DFT results

- BeWN2(10-13) surface (space group P63mc): r²SCAN (remark: may be polar) surface energy 2.94 J/m2